Calculated properties

PET-MAD-S 1.6 (machine-learned potential) run on LaPdSi in P-6m2 finished: conventional cell volume = 66.86 Å³, number of formula units Z = 1
PET-OMat-S (machine-learned potential) run on rhombohedral SnSiC2 in R3m finished: volume of the conventional unit cell (hexagonal axes) = 160.5 Å³, number of atoms in the cell = 12
r²SCAN run on Ba3Ir in Pnma finished: unit-cell volume = 668.6 Å³, number of formula units Z = 4, volume per atom = 41.79 Å³
r²SCAN run on tetragonal BaIr2Sn2 in I4/mmm finished: unit cell volume = 240.5 Å³, number of atoms in the cell = 10